{"formula": "SnSi3Ge4", "sg": "P-43m", "xc": "GFN1-xTB (tight binding)", "unit-cell volume [Å³]": 192.6, "number of formula units Z": 1, "volume per atom [Å³]": 24.07}
{"formula": "Zn₆SeTe₅", "sg": "Pmm2", "xc": "DFT-PBEsol", "unit cell volume (12 atoms) [Å³]": 323.1, "volume per atom [Å³]": 26.93}
{"formula": "Nd₂ZnVO₆", "sg": "P4/mmm", "xc": "PET-OMat-S (machine-learned potential)", "cell volume (10 atoms) [Å³]": 120.7}
{"formula": "Cu2CdSiTe4", "sg": "Aem2", "xc": "DFT-r2SCAN", "conventional cell volume [Å³]": 898.9, "number of formula units Z": 4, "volume per atom [Å³]": 28.09}
{"formula": "LaB3O6", "sg": "C2/c", "xc": "DFT-r2SCAN", "unit cell volume (40 atoms) [Å³]": 422.4}
{"formula": "LiAu₂SbS₄", "sg": "I-4", "xc": "DFT-r2SCAN", "volume of the conventional unit cell (Z = 2) [Å³]": 366.1}
{"formula": "AgCuHgI₄", "sg": "I-4", "xc": "DFT-r2SCAN", "volume of the unit cell [Å³]": 507.8, "number of atoms in the cell": 14}
{"formula": "BeZn2Te3", "sg": "P3m1", "xc": "DFT-PBEsol", "unit cell volume [Å³]": 156.0, "number of formula units Z": 1}
{"formula": "SrO₄I₂", "sg": "Ccce", "xc": "r²SCAN+rVV10", "unit cell volume (28 atoms) [Å³]": 524.9, "volume per atom [Å³]": 18.75}
{"formula": "barium monoxide", "sg": "P6₃/mmc", "xc": "vdW-DF3-opt1", "unit-cell volume [Å³]": 98.38, "number of atoms in the cell": 4}
{"formula": "InSe", "sg": "Pnnm", "xc": "DFT-PBEsol", "remark": "doubtful: it relaxed to a cell whose proportions differ from the given one's by over 8%", "volume of the conventional unit cell [Å³]": 204.2, "number of atoms in the cell": 8, "volume per atom [Å³]": 25.53}
{"formula": "tungsten tetraboride", "sg": "P6₃/mmc", "xc": "SevenNet-l3i5 (machine-learned potential)", "conventional cell volume [Å³]": 84.77, "number of formula units Z": 2}